Bi6MnSe10 (R-3m), at 300 K; r2SCAN+rVV10; lattice thermal conductivity: 1.6 W/(m K); lattice contribution to thermal conductivity in the isotopically pure limit: 1.7 W/(m K); polycrystalline lattice thermal conductivity (100 nm grain size): 1.3 W/(m K); thermal diffusivity α (lattice only): 1.1 mm²/s; volumetric heat capacity at constant volume: 1.45 MJ/(m³ K); heat-capacity-weighted anharmonic linewidth-to-frequency ratio in percent: 3.6
monoclinic TiGeTe<sub>6</sub> (C2/m, no. 12), temperature: 300 K; r2SCAN+rVV10; lattice thermal conductivity along the a axis: 0.56 W/(m K); lattice thermal conductivity κ<sub>l</sub> in the b direction: 3.7 W/(m K); lattice thermal conductivity κ<sub>l</sub> in the c direction: 0.72 W/(m K)
monoclinic AgAlCl<sub>5</sub> (C2/c, no. 15), temperature: 300 K; r2SCAN+rVV10; lattice thermal conductivity: 0.57 W/(m K); lattice contribution to thermal conductivity in the isotopically pure limit: 0.57 W/(m K); polycrystalline lattice thermal conductivity (100 nm grain size): 0.54 W/(m K); thermal diffusivity α (lattice only): 0.40 mm²/s; volumetric heat capacity at constant volume: 1.42 MJ/(m³ K); heat-capacity-weighted anharmonic linewidth-to-frequency ratio in percent: 7.4
MnGaIrO6 (C2/c), at 300 K; r2SCAN+U; lattice thermal conductivity: 10 W/(m K); lattice contribution to thermal conductivity in the isotopically pure limit: 10 W/(m K); polycrystalline lattice thermal conductivity (100 nm grain size): 6.0 W/(m K); thermal diffusivity α (lattice only): 3.5 mm²/s; volumetric heat capacity at constant volume: 2.98 MJ/(m³ K); heat-capacity-weighted anharmonic linewidth-to-frequency ratio in percent: 1.4
tetragonal Ir<sub>3</sub>Si (I4/mcm, no. 140), temperature: 600 K; DFT-r2SCAN (remark: metallic, and in good metals electrons carry most of the heat; by r2SCAN, their part is 9.3 W/(m K) at 300 K; the lattice part leaves out scattering by electrons, so may be too high); lattice thermal conductivity: 2.3 W/(m K); lattice contribution to thermal conductivity in the isotopically pure limit: 2.3 W/(m K); polycrystalline lattice thermal conductivity (100 nm grain size): 2.1 W/(m K); thermal diffusivity α (lattice only): 0.78 mm²/s; volumetric heat capacity at constant volume: 2.96 MJ/(m³ K); heat-capacity-weighted anharmonic linewidth-to-frequency ratio in percent: 3.8
rhombohedral CoAlO<sub>3</sub> (R-3, no. 148), temperature: 600 K; r2SCAN+U; lattice thermal conductivity: 17 W/(m K); lattice contribution to thermal conductivity in the isotopically pure limit: 17 W/(m K); polycrystalline lattice thermal conductivity (100 nm grain size): 12 W/(m K); thermal diffusivity α (lattice only): 4.0 mm²/s; volumetric heat capacity at constant volume: 4.29 MJ/(m³ K); heat-capacity-weighted anharmonic linewidth-to-frequency ratio in percent: 1.1
orthorhombic Ta<sub>2</sub>Pd<sub>3</sub>S<sub>8</sub> (Pbam, no. 55), temperature: 300 K; DFT-r2SCAN; lattice thermal conductivity along the a axis: 4.6 W/(m K); lattice thermal conductivity κ<sub>l</sub> in the b direction: 3.2 W/(m K); lattice thermal conductivity κ<sub>l</sub> in the c direction: 38 W/(m K)
monoclinic K<sub>3</sub>Pb<sub>2</sub>PaS<sub>6</sub> (C2/m, no. 12), temperature: 300 K; r2SCAN+rVV10; lattice thermal conductivity along the a axis: 1.5 W/(m K); lattice thermal conductivity κ<sub>l</sub> in the b direction: 1.4 W/(m K); lattice thermal conductivity κ<sub>l</sub> in the c direction: 1.0 W/(m K)
orthorhombic ordered Ba<sub>0.2</sub>Sr<sub>0.8</sub>S (Immm, no. 71), temperature: 600 K; r2SCAN+rVV10; lattice thermal conductivity: 3.2 W/(m K); lattice contribution to thermal conductivity in the isotopically pure limit: 3.2 W/(m K); polycrystalline lattice thermal conductivity (100 nm grain size): 2.1 W/(m K); thermal diffusivity α (lattice only): 2.2 mm²/s; volumetric heat capacity at constant volume: 1.44 MJ/(m³ K); heat-capacity-weighted anharmonic linewidth-to-frequency ratio in percent: 3.2
monoclinic BaSiO<sub>3</sub> (C2/c, no. 15), temperature: 600 K; DFT-r2SCAN; lattice thermal conductivity: 1.5 W/(m K); lattice contribution to thermal conductivity in the isotopically pure limit: 1.5 W/(m K); polycrystalline lattice thermal conductivity (100 nm grain size): 1.2 W/(m K); thermal diffusivity α (lattice only): 0.70 mm²/s; volumetric heat capacity at constant volume: 2.16 MJ/(m³ K); heat-capacity-weighted anharmonic linewidth-to-frequency ratio in percent: 4.6
triclinic Ho<sub>2</sub>CuGe<sub>4</sub>O<sub>12</sub> (P-1, no. 2), temperature: 300 K; DFT-r2SCAN; lattice thermal conductivity: 4.0 W/(m K); lattice contribution to thermal conductivity in the isotopically pure limit: 4.0 W/(m K); polycrystalline lattice thermal conductivity (100 nm grain size): 2.9 W/(m K); thermal diffusivity α (lattice only): 1.7 mm²/s; volumetric heat capacity at constant volume: 2.34 MJ/(m³ K); heat-capacity-weighted anharmonic linewidth-to-frequency ratio in percent: 2.0
trigonal SrHfTeO<sub>6</sub> (P-31c, no. 163), temperature: 600 K; DFT-r2SCAN; lattice thermal conductivity: 2.9 W/(m K); lattice contribution to thermal conductivity in the isotopically pure limit: 2.9 W/(m K); polycrystalline lattice thermal conductivity (100 nm grain size): 2.3 W/(m K); thermal diffusivity α (lattice only): 1.1 mm²/s; volumetric heat capacity at constant volume: 2.59 MJ/(m³ K); heat-capacity-weighted anharmonic linewidth-to-frequency ratio in percent: 3.1